revPBE+U gives tetragonal PbTiO3 a volume of the conventional unit cell of 74.37 Å³ and a number of atoms in the cell of 5.